Simulation summary

Y contact on SiGe (110) by r2SCAN with HSE06 band edges => electron barrier 0.508 eV, hole barrier 0.527 eV
CuPdO2 (#47) by r2SCAN+U => net moment 0.00 μB/atom
Sc6Fe2Pt (Immm) by DFT-r2SCAN => largest spin moment within a sphere 2.10 μB
BaCdV2O7 (Pnma) by DFT-r2SCAN => computed band gap 3.52 eV